monoclinic Cs₂BiSbTe₄ (Pm, no. 6) (m/n superlattice, m = 1, n = 1) was studied in r²SCAN, where its electron band mass equals 0.17 m0. Within r2SCAN+rVV10, the Pnma NiGe(001)/P6₃/mmc MoSe₂(0001) interface (remark: this method failed a lab check: work of separation) is found to have a work of separation (WoS) of 0.47 J/m^2. Ge3SiO8 (Cmmm) was studied in HSE, where its computed band gap Eg equals 4.4 eV. Within HSE, monoclinic AgCu(SO₄)₂ (C2/m, no. 12) is found to have a computed band gap Eg of 0.3 eV. Within r2SCAN+rVV10, monoclinic RuBrCl₅ (C2/c, no. 15) is found to have a highest spin moment in any atom-centred sphere of 1.20 Bohr magnetons and a stabilization energy of the best altermagnetic state over the best competing magnetic state of -2.9 meV per magnetic atom. cubic LaYAl₄ (F4̄3m, no. 216) was studied in r²SCAN, where its stiffness matrix element C11 equals 155 GPa, its stiffness matrix element C12 equals 35.5 GPa and its stiffness matrix element C44 equals 46.1 GPa. Within r2SCAN+rVV10, orthorhombic InSbSe (Pnma, no. 62) is found to have a magnetic moment per atom of 0.0 Bohr magnetons per atom. Within PBEsol, with the gap widened to HSE06's, chalcopyrite CuBTe₂ (carriers: holes) is found to have an electronic part of the relative permittivity after widening the bandgap to that of HSE06 of 10.4 and a static dielectric constant ε0 with a scissor correction to the HSE06 gap of 10.6. O_As in orthorhombic Sr₂MgAs₂ (Cmc2₁, no. 36) (4a (0, 0.17, 0.73), allowed μi giving the lowest defect ΔHf) was studied in r2SCAN+rVV10 with HSE06 band edges, where its energy of defect formation with the Fermi level at the gap centre equals 1.47 eV. monolayer ZrS2 on Ag(111) was studied in r2SCAN+rVV10, where its rigid work of separation equals 0.850 J/m^2, its monolayer–substrate separation equals 2.499 Å, its contact work function equals 4.454 eV and its vacuum-level shift ΔE_vac upon sheet adsorption equals 0.758 eV. A neutral Mg vacancy (13-fold site) in Mg6YAg4 (P-6m2) (33-atom cell) was studied in GAM, where its electronic density of states near the Fermi level (within about 0.4 eV) equals 0.453 states/eV per atom. Within HSE, wulfenite (lead molybdate) is found to have a HSE06 lattice thermal conductivity in the a direction at 300 K from the phonon BTE of 0.92 W/mK, a lattice contribution to the thermal conductivity along b at 300 K (Boltzmann transport, HSE06 hybrid functional) of 0.92 W/mK, a phonon thermal conductivity along c at 300 K from Boltzmann transport calculations with the HSE06 hybrid functional of 0.80 W/mK, a phonon mean free path at which the normalized cumulative κL reaches 0.5 (BTE with HSE06, T = 300 K) of 0.9 nm, an average isotopically pure lattice thermal conductivity at 300 K (BTE, HSE06) of 0.88 W/mK and a four-phonon scattering fraction for heat-carrying phonons at 300 K (BTE, HSE06) of 27.4 %. In the lab, it shows a thermal conductivity of 1.5 W/(m K) (scheelite, single crystal, 298 K) and a thermal conductivity of 1.5 W/(m K) (along c).